Computed values

When Mg5Ag [P-62m] is calculated with r²SCAN, the energy above the convex hull is 29 meV per atom, the atomisation energy per atom is 1.97 eV atom⁻¹, the electronic density of states at the Fermi level N(E_F) is 0.26 per eV per atom, the γ_band is 3.72 mJ/(mol K²) and the density is 3.08 g/cm^3.
We ran PBEsol+DMFT on ordered TiW0.5Mo0.5Co4 [P3m1] and found that its Sommerfeld constant is 43.536 mJ/(mol K²).
When La2MgPt3Sn4 [P-4m2] is calculated with r²SCAN, the energy above the convex hull is 34 meV per atom, the atomisation energy per atom is 4.88 eV atom⁻¹, the electronic density of states at the Fermi level N(E_F) is 0.36 per eV per atom, the γ_band is 8.5 mJ/(mol K²), the density is 9.74 g/cm^3 and the formation energy per atom including spin-orbit coupling is -0.898 eV atom⁻¹.
When Co6Ga5Al [Cmmm] is calculated with PBEsol+DMFT, the Sommerfeld constant is 21.24 mJ/(mol K²).